First-principles data

Pd$_{12}$GaSn$_{3}$ (P4/mmm); r2SCAN meta-GGA; number of electrons in occupied 4d states per Pd atom: 9.3; band center ε_4d − E$_{F}$ of occupied Pd states: -2.65 eV; number of electrons in occupied 4s states per Ga atom: 1.2; band center ε_4s − E$_{F}$ of occupied Ga states: -6.21 eV; number of electrons in occupied 4p states per Ga atom: 1.9; band center ε_4p − E$_{F}$ of occupied Ga states: -3.76 eV